We ran r²SCAN, with independent particles on NbNi₂Zn (No. 225) (gap: HSE06, wavelength: 365, period: 100, width: 30, height: 150) and found that its film n at 365 nm is 3.58 and its k (film, λ = 365 nm) is 3.42.